[r2SCAN+rVV10 with HSE06 band edges] triclinic In2ZnSe2S2 [No. 1], point defect Va_In, Wyck. 1a, frac. coords. 0.5 0.49 0.0, most defect-favoring growth limit: E_f(q = +3, EF = E_VBM) = 1.67 eV, E_f(q = +2, EF = E_VBM) = 1.71 eV, E_f(q = +1, EF = E_VBM) = 1.96 eV, E_f(q = 0, EF = E_VBM) = 3.37 eV, E_f(q = -1, EF = E_VBM) = 3.86 eV, E_f(q = -2, EF = E_VBM) = 5.03 eV
[r2SCAN] hexagonal Hg3Au2Sc3 [No. 189]: reflectance at 450 nm = 42 %, reflectance at 550 nm = 53 %, reflectance at 633 nm = 55 %, reflectance at 650 nm = 57 %
[r2SCAN] cubic PtRhSb [No. 216]: reflection dip wavelength λ_dip = 460 nm, reflectance at the dip = 37 %
[r2SCAN] La3NS3 [Pnma], (001) surface, ending in half a plane of S over S, from the bulk band edges: VBM depth below vacuum = 5.6 eV